HgBeTe2 [I-42d] / AFQMC on cohesion (with the RPA's size correction) / cohesive energy by AFQMC: 2.542 eV per atom / share of the cohesive energy that comes from correlation: 47 %
SrZrO$_{3}$ (strontium zirconate) [No. 74] / AFQMC on cohesion (with the RPA's size correction) / cohesive energy by AFQMC: 6.84 eV per atom / share of the cohesive energy that comes from correlation: 32 %
CaSi$_{6}$N$_{8}$ [No. 44] / AFQMC on cohesion (with the RPA's size correction) / cohesive energy by AFQMC: 5.86 eV per atom / share of the cohesive energy that comes from correlation: 36.7 %
ZrAl$_{2}$O$_{5}$ [No. 59] / AFQMC on cohesion (with the RPA's size correction) / cohesive energy by AFQMC: 6.77 eV per atom / share of the cohesive energy that comes from correlation: 30 %